{"formula": "monoclinic Rb₂Mn₂NiO₄", "sg": "#15", "xc": "PBE+U", "cell volume (36 atoms) [Å³]": 611.6, "volume per atom [Å³]": 16.99}
{"formula": "monoclinic Mg₂TeS₅", "sg": "#15", "xc": "r²SCAN", "cell volume [Å³]": 701.3, "number of formula units Z": 4}
{"formula": "V4Ge3Sn", "sg": "R3m", "xc": "r²SCAN", "cell volume (hexagonal axes) [Å³]": 434.7, "number of formula units Z": 3, "volume per atom [Å³]": 18.11}
{"formula": "trigonal Sc₂B", "sg": "#164", "xc": "r²SCAN+D3(BJ)", "cell volume (3 atoms) [Å³]": 62.74}
{"formula": "tetragonal CeCuOS", "sg": "#129", "xc": "SevenNet-0 (machine-learned potential)", "cell volume [Å³]": 127.9, "number of atoms in the cell": 8}
{"formula": "tolovkite (IrSbS)", "sg": "P213", "xc": "r²SCAN+rVV10", "cell volume (12 atoms) [Å³]": 221.8}
{"formula": "orthorhombic Pb₂CdSSe₂", "sg": "#44", "xc": "PET-MAD-S 1.6 (machine-learned potential)", "cell volume [Å³]": 315.5, "number of formula units Z": 2}
{"formula": "monoclinic Na₁₁Zr₂₄N₃₆", "sg": "#8", "xc": "r²SCAN", "cell volume (Z = 2) [Å³]": 1918, "volume per atom [Å³]": 13.51}
{"formula": "triclinic C₆H₁₅ClN₂S", "sg": "#2", "xc": "r²SCAN+rVV10", "cell volume (Z = 2) [Å³]": 454.5, "volume per atom [Å³]": 9.090}
{"formula": "tetragonal Cs₂NiO₂", "sg": "#139", "xc": "GGA-PBEsol", "cell volume [Å³]": 253.3, "number of atoms in the cell": 10}
{"formula": "Rb2TlCaBr5", "sg": "P4/mmm", "xc": "r²SCAN+rVV10", "cell volume (Z = 1) [Å³]": 355.5, "volume per atom [Å³]": 39.50}
{"formula": "trigonal Ir₂Se₂BrCl", "sg": "#156", "xc": "r²SCAN+rVV10", "cell volume [Å³]": 128.6, "number of formula units Z": 1, "volume per atom [Å³]": 21.44}
{"formula": "monoclinic Rh₃In₂Sn₂", "sg": "#12", "xc": "r²SCAN", "cell volume [Å³]": 279.7, "number of formula units Z": 2}
{"formula": "monoclinic Pb₃Ge₈Si₃", "sg": "#8", "xc": "GGA-PBE", "cell volume [Å³]": 740.2, "number of atoms in the cell": 28}
{"formula": "Cs3KO8", "sg": "C2", "xc": "SevenNet-l3i5 (machine-learned potential)", "cell volume [Å³]": 562.3, "number of formula units Z": 2}
{"formula": "trigonal Ni₂Ir", "sg": "#164", "xc": "r²SCAN", "cell volume (3 atoms) [Å³]": 36.54}
{"formula": "W3MoS8", "sg": "Imm2", "xc": "DFT-LDA", "cell volume [Å³]": 407.2, "number of atoms in the cell": 24}
{"formula": "rhombohedral Na₂MgCdF₆", "sg": "#146", "xc": "SevenNet-0 (machine-learned potential)", "cell volume (hexagonal axes, 60 atoms) [Å³]": 825.7}
{"formula": "orthorhombic TiV₂As₃", "sg": "#26", "xc": "r²SCAN", "cell volume (Z = 2) [Å³]": 196.3}
{"formula": "ZnPb4S3Se2", "sg": "I4/mmm", "xc": "PET-OMAD-S (machine-learned potential)", "cell volume [Å³]": 510.4, "number of atoms in the cell": 20, "volume per atom [Å³]": 25.52}
{"formula": "hexagonal Ca₃Pt₂In₃", "sg": "#189", "xc": "GGA-PBEsol", "cell volume [Å³]": 190.2, "number of formula units Z": 1, "volume per atom [Å³]": 23.78}
{"formula": "CsNiI3", "sg": "P63/mmc", "xc": "r²SCAN", "remark": "not the ground state", "cell volume [Å³]": 388.1, "number of formula units Z": 2}
{"formula": "KAu2AsO4", "sg": "I-42m", "xc": "r²SCAN", "cell volume (16 atoms) [Å³]": 246.3, "volume per atom [Å³]": 15.39}
{"formula": "rhombohedral Ca₂Ni₁₅Sb₂", "sg": "#166", "xc": "r²SCAN", "cell volume (hexagonal axes, 57 atoms) [Å³]": 760.4, "volume per atom [Å³]": 13.34}
{"formula": "hexagonal YPt₂Al₃", "sg": "#191", "xc": "GGA-PBEsol", "cell volume (Z = 1) [Å³]": 103.3}
{"formula": "trigonal CsKCd₂Sb₂", "sg": "#164", "xc": "HSE", "cell volume [Å³]": 228.6, "number of formula units Z": 1, "volume per atom [Å³]": 38.10}
{"formula": "GaAlSb2", "sg": "R3m", "xc": "PET-MAD-S 1.6+D3(BJ) (machine-learned potential)", "cell volume (hexagonal axes) [Å³]": 345.2, "number of formula units Z": 3}
{"formula": "trigonal Y₂Au₆In", "sg": "#164", "xc": "r²SCAN", "cell volume (Z = 1) [Å³]": 190.3}
{"formula": "tetragonal Pd₅Cu", "sg": "#123", "xc": "r²SCAN", "cell volume (6 atoms) [Å³]": 86.56, "volume per atom [Å³]": 14.43}
{"formula": "trigonal CaSbAsO₆", "sg": "#162", "xc": "GGA-PBEsol", "cell volume (Z = 2) [Å³]": 226.7}
{"formula": "cubic Rb₂SnBr₆", "xc": "GGA-PBE", "cell volume (36 atoms) [Å³]": 1329, "volume per atom [Å³]": 36.91}
{"formula": "Ag3O", "sg": "P-31m", "xc": "GGA-PBE", "cell volume [Å³]": 126.2, "number of formula units Z": 2}